Computed values

| formula | space group | case | theory | result |
|---|---|---|---|---|
| TiZr3N4 | P4/mmm | - | WC | volume 11.4 A^3/atom |
| IrSBr5 | P-1 | - | HSE06 | computed minimum direct band gap 1.98 eV |
| CeHfO4 | P21 | - | r2SCAN, for one domain at 0 K | magnitude of the longitudinal piezoelectric coefficient d33 along c 0.0 pC/N |
| Cu3AgIn3Sn | Pmm2 | - | PBE | volume 19.4 A^3/atom |
| CuI | P3m1 | sheet, 2 layers | PBE+D3(BJ) | cleavage energy Ecl 0.34 J/m2 |
| FeN | F-43m | - | r²SCAN | net magnetic moment μ 0.00 μ_B/atom |
| URhGa5 | P4/mmm | - | PBE | theoretical density 9.03 g cm⁻³; energy relative to competing phases -22 meV/atom; cohesive energy Ec 4.03 eV atom⁻¹; DOS at EF 0.51 per eV per atom |
| SrMg2P2 | P-3m1 | - | r²SCAN | theoretical density 2.83 g cm⁻³ |
| LiCd2P2 | I4/mmm | - | PBE | E_form -0.03 eV atom⁻¹ |
| MoPtSi | Pnma | - | r²SCAN | net magnetic moment μ 0.00 μ_B/atom |
| KN3 | C2/m | - | evGW0 from PBE | minimum direct band gap (evGW0) 8.06 eV |
| B2 TiOs | Pm-3m | - | PET-OMAD-S (machine-learned potential) | longitudinal wave velocity of the polycrystalline aggregate 5.338 km/s; speed of sound (shear waves, polycrystal) 2.941 km/s; Debye characteristic temperature from elastic data 401.6 K |
| Ba2AuInO6 | Fm-3m | - | r2SCAN+rVV10 | theoretical density 8.10 g cm⁻³; energy relative to competing phases 58 meV/atom; cohesive energy Ec 4.62 eV atom⁻¹ |
| Pd2GeSi | P2_1 | - | PBE | lattice parameter a 4.963 Å; unit-cell parameter b 4.722 Å; lattice parameter c 5.419 Å; theoretical density 8.249 g cm⁻³; ⟨dNN⟩ 2.501 Å; β (conventional cell) 96.35 degrees |
| NaAuSn | Pnma | - | r²SCAN | E_form -0.39 eV atom⁻¹ |
| NaCeBr5 | I-4 | - | r2SCAN+rVV10 | net magnetic moment μ 0.00 μ_B/atom |
| Pb4Se3S | Pm-3m | - | LDA | volume 26.8 A^3/atom |
| AuSn3 | Pm-3m | - | PBE | volume 25.0 A^3/atom |
| CaHF | F-43m | - | DD-r2SCANH | DD-r²SCANH Eg(min. direct) − Eg(fundamental) 0.45 eV |
| HfCuGe | P63/mmc | no spin | r²SCAN | theoretical density 11.00 g cm⁻³; cohesive energy Ec 5.19 eV atom⁻¹; DOS at EF 0.31 per eV per atom |
| K2Sr3O4 | P-3m1 | - | r²SCAN | theoretical density 3.43 g cm⁻³; energy relative to competing phases 62 meV/atom; cohesive energy Ec 4.36 eV atom⁻¹; DOS at EF 0.10 per eV per atom |
| NiPSe3 | C2/m | - | PBEsol+DMFT at 600 K | magnetic-ion contribution to the states at the poorer edge of that gap 31 % |
| In2AsSeI | P3m1 | - | r2SCAN+rVV10 | E_form -0.51 eV atom⁻¹ |
| PdCu3H | Pm-3m | - | r²SCAN | net magnetic moment μ 0.00 μ_B/atom |